First-principles data

We ran r²SCAN+rVV10 on At₄Ba₄Pb (No. 12) and found that its atomic volume is 50.5 A^3/atom.

When Mg2YAg3 (P4/mmm) is calculated with DFT (r2SCAN), the atomic volume is 19.9 A^3/atom.

We ran DFT (LDA) on CsK3AuCl3 (Pm-3m) (-1.5% biaxial strain in the (111) plane) and found that its atomic volume is 32.3 A^3/atom.

We ran PET-OMat-S (machine-learned potential) on AgCs₄Li₃Te₈Ti₂ (No. 5) (+1% (001) biaxial strain) and found that its atomic volume is 38.3 A^3/atom.